Computed values

GeMo3C3Sn [Amm2] by DFT-PBEsol → volume of the conventional unit cell (Z = 2) 248.0 Å³
SnPb3Se4 [Pm-3m] by MACE-MPA-0 (machine-learned potential) → unit cell volume (Z = 1) 236.8 Å³
CoIr3Sb4TeSe3 [R3] by DFT-r2SCAN → unit cell volume (hexagonal axes) 733.0 Å³, number of formula units Z 3
TaW [Cmmm] by DFT-PBE → unit cell volume 68.18 Å³, number of atoms in the cell 4
AlB3N3As [R3m] by MACE-MPA-0 (machine-learned potential) → volume of the unit cell (hexagonal axes) 216.4 Å³, number of formula units Z 3
Li2ReCl6 [R-3] by HSE06+D3(BJ) → unit cell volume (hexagonal axes) 557.0 Å³, number of atoms in the cell 27
SnGe5N8 [F-43m] by DFT-PBEsol → cell volume 589.2 Å³, number of formula units Z 4, volume per atom 10.52 Å³
SrCrSi4O10 [P4/ncc] by DFT-HSE06 → unit cell volume 876.0 Å³, number of formula units Z 4, volume per atom 13.69 Å³
barium sulfite [P2_1/m] by DFT-PBEsol → conventional cell volume 159.6 Å³, number of formula units Z 2
RuRhNiAl3 [P4mm] by MACE-MPA-0 (machine-learned potential) → cell volume (Z = 1) 78.54 Å³
CaAl [Pm-3m] by DFT-r2SCAN → volume of the conventional unit cell 51.10 Å³, number of formula units Z 1
Ag2CuSn [I-4m2] by DFT-PBEsol → unit cell volume 134.5 Å³, number of formula units Z 2
La7Ni3 [P63mc] by DFT-PBEsol → cell volume V (20 atoms) 535.6 Å³
In2MoO6 [P42/mnm] by r2SCANh → conventional cell volume 219.1 Å³, number of formula units Z 2
CuNi4O5 [C2/m] by r2SCAN+U → volume of the unit cell 184.2 Å³, number of atoms in the cell 20, volume per atom 9.210 Å³
Sc2Rh5AgB2 [P4/mmm] by DFT-r2SCAN → volume of the unit cell 140.8 Å³, number of formula units Z 1